Simulation summary

According to r²SCANh, K7NdIrTa7O24 (P1) has a density of 7.45 g/cm³.
According to HSE06+BSE, rhombohedral B2BaO6Sn (R-3, #148) has a binding energy of the lowest direct exciton of 0.947 eV and a refractive index at 589 nm with excitons of 1.847.
At the r²SCAN level, orthorhombic CuMo3Ti4 (Pmmm, #47) shows a resistivity at 300 K of 35.5 μΩ cm.
According to r²SCAN, Mo3Re2C (P4132) has a density of 13.59 g/cm³, an energy above competing phases of 82 meV/atom, a cohesive energy of 6.59 eV/atom and a states at Fermi level of 0.80 per eV per atom.
At the HSE level, the Va_O-Va_Si complex in zircon-type O4SiZr (remark: v_O–v_Si can rearrange into a lower defect) shows a transition level above valence band (-2/-3) of 5.76 eV and a transition level below conduction band (-2/-3) of 0.69 eV.
According to HSE, monoclinic LiN6Nb3Pu2 (C2/m, #12) has a computed band gap of 0.00 eV.
According to r²SCAN, Zr2NbFe2 (Immm) has a formation energy of 0.06 eV per atom.
According to r²SCAN with HSE06 band edges, the Va_Ge defect in orthorhombic BaGe4Rh2S6 (Pbca, #61) (8c lattice site at (0.08, 0.62, 0.92) in reduced coordinates) (remark: further charges may be stable) has a transition level above valence band (0/-2) of 1.37 eV and a transition level below conduction band (0/-2) of 0.69 eV.